Calculated properties

InNbRu2 (space group Fm-3m) by r2SCAN → density of states at the Fermi level 0.043 per eV per atom
Fe2GaV (space group P4/mmm) by r2SCAN → density of states at the Fermi level 0.38 per eV per atom
Y2Bi (space group P4/nmm) by r²SCAN+rVV10 → density of states at the Fermi level 0.61 per eV per atom
B2CaNi3 (space group P6/mmm) by r2SCAN → density of states at the Fermi level 0.42 per eV per atom